Simulation summary

- SrCa2PbS4 in Imma: r2SCAN shifted to the HSE06 gap with spin–orbit coupling onset of direct absorption at 1 per μm 2.89 eV, calculated onset above band gap 0.03 eV, onset of direct absorption at 10 per μm 3.42 eV, direct absorption at 589 nm 0.00 per μm, efficiency of an ideal solar cell 0.5 μm thick by direct absorption 5.7 %